Calculated properties

Ba4Te3O (space group Pm-3m) by HSE06 → unit cell volume (8 atoms) 316.6 Å³
copper zinc germanium selenide (space group I-4, tetragonal) by B1WC → cell volume V 340.1 Å³, number of formula units Z 2, volume per atom 21.26 Å³